Simulation summary

With r2SCAN+U, we obtain for BaNiO6Se2 [Pnma, #62] an electron mass (along b) of 1.7 m_e and an electron mass (along a) of 15 m_e.

With r²SCAN, we obtain for HfZrAs2 [P-6m2] a states at Fermi level with spin-orbit coupling of 0.30 per eV per atom.

With r2SCAN + spin-orbit coupling, we obtain for n-type conduction in AsSe2 [C2, #5] (remark: The undoped crystal's own electrons and holes change the coefficient by 10 μV/K or more up to 10¹⁸ per cm³ at 900 K, and the second set's often at heavier doping and lower temperature too. Those values hang on the gap, and on giving electrons and holes the same relaxation time. r2SCAN usually makes a gap too narrow. HSE06 gives these bands a gap of 1.72 eV) a Seebeck coefficient at 600 K (doping 1e+18 per cm³) of -661 μV/K, a Seebeck coefficient at 600 K (doping 1e+19 per cm³) of -463 μV/K, a Seebeck coefficient at 600 K (doping 1e+20 per cm³) of -269 μV/K and a Seebeck coefficient at 600 K (doping 1e+21 per cm³) of -104 μV/K.

Calculations on CaGeIn2 [P4/mmm, #123] with r²SCAN (remark: metallic, and in good metals electrons carry most of the heat) yield a bulk over shear modulus of 2.13, a longitudinal sound speed of 3.68 km/s, a transverse sound speed of 1.98 km/s, a mean sound speed of 2.21 km/s, a Debye temperature of 228 K and a minimum lattice thermal conductivity of 0.51 W/(m K).

With r²SCAN, we obtain for Hf5Zr3 [Pmm2] a formation energy of 0.0 eV/atom.

With r2SCAN+rVV10, we obtain for Fm-3m Ir2P(100) on F-43m ZnTe(100) (remark: this method failed a lab check: work of separation) a work of separation of 2.45 J/m².

Calculations on K2Zr(C2O4)3·2H2O [C2/c] with r2SCAN+rVV10 yield an energy above hull of 57 meV/atom, a cohesive energy of 5.43 eV/atom and a density of 2.28 g/cm³.

With HSE, we obtain for CuFePd2 [I4/mmm, #139] (spin-parallel state) a theoretical band gap of 0.0 eV.

With r2SCAN+rVV10, we obtain for Ru(0001) on LiNbO3(11−20) (lithium niobate structure) (remark: this method failed a lab check: a work of adhesion's change between two substrates) a work of separation of 1.55 J/m², a work of adhesion (at most twice the metal's surface energy) of 1.55 J/m² and a contact angle of 122 degrees.

Calculations on BaO6OsY [P312, #149] with HSE yield a sizes of the largest moments within atomic spheres (Os) of 0.42 μB.

With r2SCAN+rVV10, we obtain for zircon-type HfSiO4(101) on a fluorite-type NiSi2(110) substrate (remark: an idealized interface; this method failed its lab check) an inverse interface capacitance with relaxed ions of 0.6 m²/F and an added equivalent oxide thickness with relaxed ions of 0.2 Å.

Calculations on Cu2S5Sb2 [C2/m, #12] with r2SCAN+rVV10 yield a volume of 22 Å³/atom.

With r²SCAN, we obtain for Au2MgPd6 [C2/m, #12] an interband ε2 (3 eV) of 10 and an interband ε2 (5 eV) of 5.0.

Calculations on F6Mg2Zn [P-3m1, #164] (calculated at 300 K) with r²SCAN yield a lattice thermal conductivity within one 100 nm grain (a) of 3.5 W/(m K), a lattice thermal conductivity within one 100 nm grain (b) of 3.5 W/(m K) and a lattice thermal conductivity within one 100 nm grain (c) of 2.7 W/(m K).

Calculations on AgBaTe3Y [Cmcm, #63] with r2SCAN + spin-orbit coupling (remark: The undoped crystal's own electrons and holes change the coefficient by 10 μV/K or more up to 10¹⁸ per cm³ at 900 K, and the second set's often at heavier doping and lower temperature too. Those values hang on the gap, and on giving electrons and holes the same relaxation time. r2SCAN usually makes a gap too narrow. HSE06 gives these bands a gap of 1.09 eV) yield a undoped Seebeck coefficient (600 K) of 74 μV/K and a undoped Seebeck coefficient (900 K) of 26 μV/K.

Calculations on rock-salt ScSe [Fm-3m] with r²SCAN yield a formation energy of -1.8 eV/atom.

With DFT-LDA, we obtain for FeCo2Pt2Pd3 [P4/nmm] (2 + 2 superlattice) a density of states within about 0.4 eV of the Fermi level of 1.116 states/eV per atom, a spin polarisation near the Fermi level of -30.00 % and a largest spin moment on one atom of 2.956 μB.

Calculations on H7MnNa3 [Fmm2, #42] with r2SCAN shifted to the HSE06 gap yield a theoretical onset above band gap of 1.17 eV, an onset of direct absorption at 10 per μm of 5.92 eV, a direct absorption at 589 nm of 0.00 per μm and an efficiency of an ideal solar cell 0.5 μm thick by direct absorption of 0.3 %.

Calculations on Hf4ZnC2Sb [P-6m2] with r²SCAN yield a states at the Fermi level per eV per atom of its element (Hf 5d) of 0.58, a states at the Fermi level per eV per atom of its element (Zn 3d) of 0.018, a states at the Fermi level per eV per atom of its element (C 2p) of 0.11, a states at the Fermi level per eV per atom of its element (Sb 5s) of 0.036 and a states at the Fermi level per eV per atom of its element (Sb 5p) of 0.62.

With r2SCAN+rVV10, we obtain for KNaPb2Cl6 [R3] a shear modulus of 5.4 GPa, a Young's modulus of 15.0 GPa, a Poisson ratio of 0.39, a density of 3.78 g/cm³, a hydrostatic bulk modulus of 22.9 GPa and a universal anisotropy index of 1.3.

Calculations on Ga6GeTe10 [C2, #5] with r2SCAN+rVV10 yield a mean Bader charge (Ga) of 0.68 e, a mean Bader charge (Ge) of 0.48 e and a mean Bader charge (Te) of -0.45 e.

Calculations on O3RaSn [Pm-3m, #221] with r²SCAN yield a mean electron effective mass of 0.17 m_e.

Calculations on the tetragonal CaHI(001)/trigonal CaMg2Sb2(0001) heterojunction with r2SCAN+rVV10 with HSE06 band edges yield a valence offset (film less substrate) of -3.32 eV and a conduction offset (film less substrate) of -0.584 eV.

With vdW-DF3-opt2, we obtain for Rh2Sn [Pnma, #62] a net magnetic moment of 0.0 μB/atom.